First-principles data

* Ba6IrAg2Au [P21/c, #14]: DFT-r2SCAN electrons per atom (filled shells, Au 5d) 9.9, band centre from the Fermi level (filled shells, Au 5d) -4.75 eV
* Ag2Pb2NpO6 [C2/m, #12]: DFT-r2SCAN calculated least direct gap 1.80 eV, calculated band gap with spin-orbit coupling 1.47 eV
* BaAgGa2Si [Imm2, #44]: DFT-r2SCAN electrons per atom (filled shells, Ga 4p) 2.4, band centre from the Fermi level (filled shells, Ga 4p) -3.17 eV, electrons per atom (filled shells, Si 3p) 3.2, band centre from the Fermi level (filled shells, Si 3p) -2.85 eV
* Fe2Co3 [I4/mmm, #139]: DFT-r2SCAN volume 11 Å³/atom
* bcc vanadium: MS-PBEl density of states within about 0.4 eV of the Fermi level 1.675 states/eV per atom
* BiHgN [C2/m, #12]: r2SCAN+rVV10 sunlight absorbed by an opaque piece 61 %, daylight through a 10 nm film 35 %, width of hyperbolic range 0.00 eV, mean interband ε2 from 800 to 2500 nm 8.1
* C12H12CaN2O8 [P21/c, #14]: r2SCAN+rVV10 formation energy -0.6 eV/atom
* Bi2TeO6(010) grown on Ta3N5(110): r2SCAN+rVV10 work of separation 1.79 J/m², shortest distance across 2.03 Å, interface dipole -0.634 eV
* NaLuSiO4 [Pnma], at 600 K: DFT-r2SCAN frequency below which heat is carried (50%) 59 cm-1, frequency below which heat is carried (90%) 180 cm-1
* ordered Sn0.8Ge0.2 [Imma, #74]: DFT-r2SCAN net magnetic moment 0.0 μB/atom
* ZrPd5Ag2 [I4/mmm]: PET-MAD-S 1.6 (machine-learned potential) shear modulus (Hill average) 51.66 GPa, Young's modulus (Hill average) 136.8 GPa, elastic constant C11 176.0 GPa, elastic constant C12 98.89 GPa, elastic constant C13 110.7 GPa, elastic constant C33 171.2 GPa
* Tl2Pt2O7 pyrochlore, hole-type charge carriers: r2SCAN with spin–orbit coupling (remark: The undoped crystal's own electrons and holes change the coefficient by 10 μV/K or more up to 10¹⁹ per cm³ at 900 K, and the second set's often at heavier doping and lower temperature too. Those values hang on the gap, and on giving electrons and holes the same relaxation time. r2SCAN usually makes a gap too narrow. HSE06 gives these bands a gap of 1.70 eV) Seebeck coefficient at 600 K (doping 1e+18 per cm³) 637 μV/K, Seebeck coefficient at 600 K (doping 1e+19 per cm³) 441 μV/K, Seebeck coefficient at 600 K (doping 1e+20 per cm³) 250 μV/K, Seebeck coefficient at 600 K (doping 1e+21 per cm³) 103 μV/K